Computed values

crystal & symmetry & method & daylight transmittance of a 10 nm film [%] & hyperbolic bandwidth [eV] & absorptive part ε2 of the interband dielectric function averaged from 800 to 2500 nm \\
\hline
Sc5HfPt6 & Immm & r²SCAN & 56 & 0.00 & 9.6 \\
Pd2TiIn & P63/mmc & r²SCAN & 25 & 0.16 & 34 \\
ScTi2N3 & Immm & r²SCAN & 81 & 0.00 & 14 \\
Ag5PdTe6 & C2/m & r2SCAN+rVV10 & 54 & 0.00 & 47 \\
C10H4AgN2S8 & Pnnm & r2SCAN+rVV10 & 92 & 0.29 & 2.4 \\
Y4PSe3 & I4/mmm & r²SCAN & 84 & 0.00 & 16 \\
strontium-intercalated graphite (SrC6) & - & r²SCAN & 80 & 0.93 & 10 \\
Ba2IrZnN & P4/mmm & r2SCAN+rVV10 & 45 & 0.00 & 24 \\
MgSc3Hf2N6 & C2/m & r²SCAN & 90 & 0.05 & 1.0 \\
Ba6RhAu & C2/m & r2SCAN+rVV10 & 45 & 0.00 & 23 \\